- ZnAg<sub>3</sub>KC<sub>6</sub>N<sub>6</sub> (space group P312), on the lattice of KAg3CdC6N6: HLE16 conduction-band effective mass 1.79 m0
- TlYGeCl6 (space group P312): r2SCAN+rVV10 bulk modulus 20 GPa